Calculated properties

Pb4SSeTe2 (Imm2); HSE06; ΔE relative to the P4/mmm configuration -16.59 meV per atom